rhombohedral Ca2Ni15Zn2 intermetallic in R-3m, No. 166 by r2SCAN + SOC → magnetic anisotropy constant 1.19 MJ/m³, magnetic anisotropy energy 0.12 meV per magnetic atom, magnetic anisotropy field 8.5 T, magnetic hardness parameter 3.47, bound on the energy product 25 kJ/m³, spin magnetisation 0.35 T
orthorhombic Ca2LaRhPt2Pb3 in Amm2, No. 38 by DFT-r2SCAN → absorption of a small sphere in water (400 to 700 nm) 15 μm²/μm³, absorption of a small sphere in water (700 to 1350 nm) 5.1 μm²/μm³
hexagonal Zr2B2N in P-6m2, No. 187 by DFT-r2SCAN → energy of formation -1.38 eV per atom
trigonal Ti6GaSn2 intermetallic in P31m, No. 157, neutral antisite tin on the titanium sublattice (11-fold site), periodic cell with 27 atoms by DFT-r2SCAN → mean outward shift of the defect site's first shell of neighbours 0.038 Å, largest shift of a host atom 0.223 Å